DFT results

Within r2SCAN+rVV10, orthorhombic Rb2CuP (space group Cmcm, orthorhombic) is found to have a mean Bader basin volume (Rb) of 27.9 Å³, a mean Bader basin volume (Cu) of 22.7 Å³ and a mean Bader basin volume (P) of 35.1 Å³.
Within HSE06 hybrid DFT, monoclinic Na2NiHfO4 (space group P2/m, monoclinic) is found to have a calculated band gap of 4.8 eV.